Calculated properties

MnP-type WP, (101) surface plane by r2SCAN (remark: on (101), O next to W, H to P) → E_ads(dissociated H2O, adjacent fragments, r2SCAN) -0.65 eV